Within PET-OMat-S (machine-learned potential), monoclinic Ag3 Nb1 Ta1 W1 (space group Pm, No. 6) is found to have a conventional cell volume of 103.8 Å³ and a number of formula units Z of 1. tetragonal B1 Li1 Mg1 N2 (space group I$\bar{4}$m2, No. 119) was studied in r²SCAN, where its conventional cell volume (10 atoms) equals 125.9 Å³. triclinic C$_{18}$H$_{26}$N$_{2}$O$_{10}$P$_{2}$ (space group P$\bar{1}$, No. 2) was studied in r2SCAN+rVV10, where its conventional cell volume (58 atoms) equals 511.6 Å³ and its volume per atom equals 8.820 Å³. Within GGA-PBE, gallium monophosphide is found to have a conventional cell volume of 166.7 Å³ and a number of formula units Z of 4. Within r2SCAN+D3(BJ), AsSb3S3Te3 (space group Pm) is found to have a conventional cell volume (Z = 1) of 281.2 Å³. Within r2SCAN+rVV10, tetragonal Bi4 H2 O1 Sr8 (space group I4/mmm, No. 139) is found to have a conventional cell volume (Z = 2) of 884.1 Å³ and a volume per atom of 29.47 Å³. Within MACE-MPA-0 (machine-learned potential), trigonal Cs1 K1 Na1 Sb1 (space group P$\bar{3}$m1, No. 164) is found to have a conventional cell volume of 341.7 Å³ and a number of formula units Z of 2. Within r2SCAN+U, monoclinic As2 Cu1 O8 Pb2 (space group C2/m, No. 12) is found to have a conventional cell volume (Z = 2) of 411.8 Å³ and a volume per atom of 15.84 Å³. Within PET-MAD-S 1.6 (machine-learned potential), Y2Sc2GaN5 (space group I4/mmm) is found to have a conventional cell volume (20 atoms) of 251.3 Å³ and a volume per atom of 12.57 Å³. Within GGA-PBEsol, orthorhombic In1 Sc2 Zr1 (space group Pmmm, No. 47) is found to have a conventional cell volume (Z = 1) of 88.53 Å³. triclinic C$_{12}$H$_{14}$N$_{4}$O$_{6}$Zn (space group P$\bar{1}$, No. 2) was studied in r2SCAN+D4, where its conventional cell volume equals 347.4 Å³ and its number of formula units Z equals 1. Within HSE, hexagonal Al3 Hf2 Zr2 (space group P6/mmm, No. 191) is found to have a conventional cell volume of 135.2 Å³ and a number of atoms in the cell of 7.